MgCd3SeTe3 in R3m, +1.2% shear strain between [11-20] and [0001] by r²SCAN → lowest zone-center optical phonon frequency (negative if imaginary) 24.41 cm⁻¹
Y3Ag2Ge4 in C2/m by r²SCAN → L* 76, CIELAB red-green coordinate a* 1, colour coordinate b* 0.00, CIELAB chroma C* 1
trigonal WMo2Te4S2 in P3m1 by r2SCAN+rVV10 → Fermi-level density of states g(EF) in the presence of SOC 0.07 per eV per atom
crystalline IrV on amorphous HfSiO4 with 7 O/nm² between them by r2SCAN with HSE06 band edges (remark: a learned potential made the glass; doubtful) → p-type SBH 3.228 eV
La8AuGe5 in I-4 by r²SCAN → La 5d partial density of states at the Fermi level per eV per La atom 0.85, La 4f partial density of states at the Fermi level per eV per La atom 0.069, Au 5d partial density of states at the Fermi level per eV per Au atom 0.034, Ge 4s partial density of states at the Fermi level per eV per Ge atom 0.014, Ge 4p partial density of states at the Fermi level per eV per Ge atom 0.17
Zn-Ge-Sn-O glass (cation ratio Zn:Ge:Sn = 56:30:14) by r2SCAN+rVV10 (remark: a learned potential made the glass) → harmonic lattice specific heat CV at 100 K 0.215 J/g·K, harmonic lattice specific heat CV at 150 K 0.307 J/g·K, harmonic lattice specific heat CV at 200 K 0.378 J/g·K, harmonic lattice specific heat CV at 250 K 0.431 J/g·K, harmonic lattice specific heat CV at 300 K 0.471 J/g·K, harmonic lattice specific heat CV at 400 K 0.523 J/g·K
cubic YVO3 in Pm-3m by SevenNet-l3i5 (machine-learned potential) (remark: without LO-TO splitting) → highest optical phonon frequency at Γ 638 cm⁻¹
monoclinic Mg3SnTe4 in P2/c by r2SCAN+rVV10 shifted to the HSE06 gap → calculated E_onset − Eg 0.76 eV, direct absorption onset at α = 10 μm⁻¹ 2.06 eV, direct contribution to the absorption coefficient at 589 nm 16 per μm, maximum theoretical PV efficiency for a 0.5-micrometer-thick absorber (direct absorption only) 11.8 %
rhombohedral Na4Pm3SmS8 in R-3m by r²SCAN → average electron effective mass 0.58 mₑ
tetragonal Ba2SrGeO in P4/mmm by r2SCAN+rVV10 → solar absorptance αs (opaque) 62 %, T_lum (film thickness 10 nm) 39 %, hyperbolic spectral bandwidth Δ(ħω) 0.00 eV, mean interband ε″ (800–2500 nm) 11
rhombohedral Hf3VC3N in R3m by PET-MAD-S 1.6 (machine-learned potential) → E_form -1.2 eV/atom
(001) monoclinic Ir8Ni3 surface in C2/m, d_slab = 9.3 Å by PBEsol → DOS near EF (about ±0.2 eV) 1.698 states/eV per atom
tetragonal NbRh in P4/mmm, Mn substitutional on Nb, 1 in every 16 substituted by PET-OMat-S (machine-learned potential) → substitution energy 0.3 eV
hexagonal Sc3Mg3PdPt2 in P-62m by PBEsol with spin–orbit coupling → resistivity temperature coefficient α at 300 K 0.35 % per K, volume resistivity at 77 K 24 μΩ-cm, ρ_wire (8 nm, 300 K, best of three axes) 74 μΩ-cm, 300 K current-weighted mean free path of conduction electrons 1.8 nm, Drude scattering time τ at 300 K 5.1 fs, electronic thermal conductivity from the Wiedemann–Franz law at 300 K 6.2 W/mK
monoclinic K2TlCrBr6 in P2_1/c by r2SCAN+U+rVV10 → magnitude of ms(Cr) with SOC 2.94 μB
(11-20) hexagonal BaAg2 surface in P6/mmm, d_slab = 7.2 Å by HSE12 → calculated energy gap 0.0 eV
tetragonal TaP (101) on top of hexagonal AlN (10-10) by r2SCAN+rVV10 with HSE06 band edges (remark: this method failed a lab check: a barrier's change between two metals on one substrate) → n-type SBH 2.34 eV, p-type SBH 3.30 eV
monoclinic Tl3Tb2DyTe6 in C2/m by r2SCAN+rVV10 → density of states effective mass for electrons 2.9 mₑ, conduction-band effective DOS at 300 K 1.2e+20 per cm³, energy of the next conduction band above the lowest one 0.23 eV, hole effective mass 0.22 mₑ, density of states effective mass of holes 0.22 mₑ, Nv at 300 K 2.5e+18 per cm³
AuAgCo6In4 in P3m1 by PBEsol+DMFT → calculated energy gap 0.0 eV
Ba6Mg11F34 in P-1, at 300 K by r²SCAN → frequency at which the normalised accumulated lattice thermal conductivity for 100 nm crystallites reaches 50% 45 cm⁻¹, frequency at which the normalised accumulated lattice thermal conductivity for 100 nm crystallites reaches 90% 256 cm⁻¹
triclinic TaSbO4 in P-1 by r²SCAN → conduction-band effective mass at 3° from the c axis 1.3 mₑ, effective mass of electrons at an angle of 7° to the crystallographic a axis 2.6 mₑ, effective electron mass at 7° to the b* axis 11 mₑ
orthorhombic Ca3AlN3 in Cmce by r²SCAN → bulk modulus B0 108 GPa
α-PbAlO(BO3), mobile electrons by r2SCAN with spin–orbit coupling → thermopower at 900 K for a doping level of 1e+18 cm⁻³ -747 uV/K, thermopower at 900 K for a doping level of 1e+19 cm⁻³ -548 uV/K, thermopower at 900 K for a doping level of 1e+20 cm⁻³ -350 uV/K, thermopower at 900 K for a doping level of 1e+21 cm⁻³ -156 uV/K
tetragonal Ni8Bi8SI in P4 by r²SCAN → L* 73, CIELAB red-green coordinate a* 2, colour coordinate b* 0.00, CIELAB chroma C* 2
L12 FePt3 in Pm-3m, temperature: 600 K by r²SCAN (remark: metallic, and in good metals electrons carry most of the heat; by PBEsol, their part is 33 W/(m K) at 300 K; the lattice part leaves out scattering by electrons, so may be too high) → lattice thermal conductivity κL 2.6 W/mK, isotopically pure lattice thermal conductivity 2.6 W/mK, lattice thermal conductivity including grain-boundary scattering (100 nm grains) 2.1 W/mK, lattice heat diffusivity 0.92 mm²/s, isochoric heat capacity Cv 2.80 MJ/(m³ K), heat-capacity-weighted relative anharmonic linewidth (% of phonon frequency) 4.1
rhombohedral ZnMn3O7 in R-3, temperature: 600 K by r2SCAN+U → median phonon group velocity (heat-carrying modes, minimum-κ direction) 3.0 km s⁻¹, median lifetime of the phonons responsible for heat conduction along the hardest heat-flow direction 32 ps
P21/c XeF3(10-1) on R-3m Ge4As2Te7(0001) by r2SCAN+rVV10 → ideal work of separation 1.00 J/m², shortest interfacial contact distance 1.78 Å, interface dipole 0.676 eV
InSnSbSe in R3m by HSE06 with spin–orbit coupling → 300 K thermoelectric power (TEP) without doping 27 uV/K, 600 K thermoelectric power (TEP) without doping 25 uV/K, 900 K thermoelectric power (TEP) without doping 20 uV/K
monoclinic CsNaZnBr4 in P2_1/m by r2SCAN+rVV10 → average volume per atom 32 A^3/atom
cubic HoRh (110) on top of cubic TiNiSn (110) by r2SCAN+rVV10 with HSE06 band edges (remark: this method failed a lab check: a barrier's change between two metals on one substrate; 4f levels left out) → n-type SBH 0.0962 eV, p-type SBH 0.499 eV
tetragonal Y2TaPt3Si4 in P-4m2 by r²SCAN → ρλ along the worst axis 62.4 ×10⁻¹⁶ Ω m²
trigonal SrNiPdSi in P-3m1 by PBEsol → E_form -0.6 eV/atom